When PmTiO3Cl (C2/m) is calculated with HSE06 hybrid DFT (remark: 4f moments left out), the total magnetic moment is 0.00 μB per formula unit. We ran r2SCAN meta-GGA on tetragonal YAuGa<sub>6</sub> (P4/mmm) and found that its total magnetic moment is 0.00 μB per formula unit. When LaO<sub>3</sub>Pd (Pnma) is calculated with DFT (PBE), the total magnetic moment is 0.00 μB per formula unit. We ran r2SCAN+rVV10 on Sr3Al2O6 (Pa-3) and found that its total magnetic moment is 0.00 μB per formula unit. When trigonal CrSiSe<sub>3</sub> (P312) is calculated with r2SCAN+rVV10, the total magnetic moment is 3.01 μB per formula unit. When BaSnP2 (I-42d) is calculated with HSE06+D3, the total magnetic moment is 0.00 μB per formula unit. When trigonal Ti<sub>3</sub>MoMn<sub>6</sub>Al<sub>2</sub> (P3m1) is calculated with r2SCAN meta-GGA (remark: the magnetic order is undecided), the total magnetic moment is 0.45 μB per formula unit. When V9Co3InGa3 (Pm) is calculated with DFT (PBE), the total magnetic moment is 0.00 μB per formula unit. When monoclinic TiAuZnSb (Cm) is calculated with r2SCAN+rVV10 (remark: the magnetic order is undecided), the total magnetic moment is 0.00 μB per formula unit. When hexagonal Ti<sub>2</sub>Zn<sub>3</sub>Si (P6<sub>3</sub>/mmc) is calculated with r2SCAN meta-GGA, the total magnetic moment is 0.00 μB per formula unit. When CrRh6Au (P4/mmm) is calculated with MS-PBEl (remark: another spin order may be lower), the total magnetic moment is 1.01 μB per formula unit. When tetragonal Fe<sub>5</sub>CoNi<sub>4</sub> (P4/m) is calculated with r2SCAN+rVV10, the total magnetic moment is 19.02 μB per formula unit. We ran r2SCAN meta-GGA on orthorhombic MoBe (Cmcm) and found that its total magnetic moment is 0.00 μB per formula unit. When Cs2Co2PtSe4 (Fmmm) is calculated with r2SCAN+rVV10, the total magnetic moment is 0.00 μB per formula unit. When tetragonal Ba<sub>3</sub>Y<sub>2</sub>O<sub>6</sub> (I4/mmm) is calculated with HSE06 hybrid DFT, the total magnetic moment is 0.00 μB per formula unit. When rhombohedral BaThSb<sub>2</sub> (R-3m) is calculated with r2SCAN meta-GGA, the total magnetic moment is 0.00 μB per formula unit.